Computed values

At the r2SCAN+rVV10 level, Cs2PdI2Br4 [I4/mmm, #139] shows a K/G of 2.23, a longitudinal acoustic velocity of 2.43 km s⁻¹, a sound velocity v_T (shear mode) of 1.29 km s⁻¹, an average sound velocity of 1.44 km s⁻¹, a Θ_D of 131 K and a glass limit of κ_lat of 0.26 W/m·K. According to r2SCAN, Sr3Zn4 [Immm, #71] (remark: metallic, and in good metals electrons carry most of the heat) has a K/G of 2.86, a longitudinal acoustic velocity of 3.15 km s⁻¹, a sound velocity v_T (shear mode) of 1.54 km s⁻¹, an average sound velocity of 1.73 km s⁻¹, a Θ_D of 168 K and a glass limit of κ_lat of 0.37 W/m·K.